| Compound | Functional | Minimum atom–atom distance between film and substrate [Å] | Interface dipole [eV] |
|---|---|---|---|
| P6/mmm ScB2(0001) on R-3 CaSnO3(0001) | r²SCAN+rVV10 | 2.08 | 4.10 |